DFT results

## URu2Si2 (I4/mmm)
DFT (PBEsol) results
cell volume V (Z = 2): 159.3 Å³

## Cu2ZnSiTeS3 (Cm)
r2SCAN meta-GGA results
unit cell volume: 317.3 Å³
number of formula units Z: 2

## wurtzite CdO
r2SCAN meta-GGA results
unit cell volume: 65.00 Å³
number of atoms in the cell: 4

## La7Pt2Te2 (Imm2, No. 44)
r2SCAN meta-GGA results
cell volume: 708.4 Å³
number of formula units Z: 2

## Mn2TiReO6 (R3, No. 146)
r2SCAN+U results
volume of the unit cell (hexagonal axes, Z = 3): 335.1 Å³

## hexagonal CdS
r2SCAN meta-GGA results
conventional cell volume (4 atoms): 101.4 Å³
volume per atom: 25.35 Å³

## Sn2CGe (P-4m2, No. 115)
r2SCAN meta-GGA results
unit cell volume (Z = 1): 87.50 Å³

## SO3 (P21/c, No. 14)
r2SCAN+rVV10 results
volume of the conventional unit cell (16 atoms): 203.2 Å³

## Eu3In4Ge (I4/mcm, No. 140)
PBE+U results
conventional cell volume (Z = 4): 959.4 Å³
volume per atom: 29.98 Å³

## Ca2Cu2Cl (P63/mmc, No. 194)
r2SCAN+rVV10 results
unit cell volume (10 atoms): 224.6 Å³
volume per atom: 22.46 Å³

## MnRu3Si6 (P-4c2, No. 116)
r2SCAN meta-GGA results
unit cell volume: 270.8 Å³
number of atoms in the cell: 20

## HfZr31Ga16 (Fmm2)
r2SCAN meta-GGA results
unit cell volume: 3903 Å³
number of atoms in the cell: 192
volume per atom: 20.33 Å³

## Mo2IrB2 (Pnnm)
r2SCAN meta-GGA results
cell volume V: 223.8 Å³
number of formula units Z: 4

## Hf2PbAs3 (P-4m2, No. 115)
HISS results
volume of the unit cell (6 atoms): 123.3 Å³

## Mg2IrCu3 (R-3m, No. 166)
r2SCAN meta-GGA results
volume of the conventional unit cell (hexagonal axes): 260.3 Å³
number of formula units Z: 3

## Nb5Mo3C4 (Cm, No. 8)
DFT (PBEsol) results
unit cell volume: 316.9 Å³
number of atoms in the cell: 24

## CrP2 (P63/mmc, No. 194)
mBEEF results
unit cell volume: 85.08 Å³
number of atoms in the cell: 6

## MgTi2O4 (Cmcm)
DFT (PBEsol) results
volume of the unit cell (Z = 4): 269.8 Å³

## Na2Ti2As2H (I4/mmm, No. 139)
r2SCAN+rVV10 results
conventional cell volume (14 atoms): 242.8 Å³

## Ba5Bi2OS (P4/mmm, No. 123)
r2SCAN meta-GGA results
volume of the unit cell: 337.4 Å³
number of formula units Z: 1

## NbAu2 (I4/mmm)
r2SCAN+SOC results
cell volume (Z = 2): 104.0 Å³

## C4H5NO4S (P-1, No. 2)
MACE-MPA-0+D3(BJ) (machine-learned potential) results
volume of the conventional unit cell (Z = 2): 321.8 Å³

## AgBi2SbO6 (P21/c, No. 14)
r2SCAN+rVV10 results
unit cell volume (Z = 2): 278.4 Å³

## SrCa2Cu2N3 (I4/mmm, No. 139)
r2SCAN meta-GGA results
volume of the conventional unit cell: 261.1 Å³
number of formula units Z: 2
volume per atom: 16.32 Å³